DFT results

crystal, space group, case, theory, remark, zero phonon line (hole capture at charge 0) [eV], relaxation energy (hole capture at charge 0) [eV], mean phonon energy (hole capture at charge 0) [meV], lower bound on the Huang Rhys factor (hole capture at charge 0), classical barrier to nonradiative capture (hole capture at charge 0) [eV], emission peak if radiative (hole capture at charge 0) [eV]
orthorhombic PbIBr (lead bromoiodide), "Pnma, #62", missing I atom (VI), r²SCAN+rVV10 with HSE06 band edges, further charges may be stable, 2.40, 1.12, 7, 163.5, 0.36, 1.27
hexagonal boron nitride, -, substitutional W on the B site (WB), r²SCAN+rVV10 with HSE06 band edges, -, 3.05, 0.71, 97, 7.4, 1.92, 2.34